Computed values

* In6AlGa3P4As6 in Pm: r2SCAN unit cell volume 501.7 Å³, number of formula units Z 1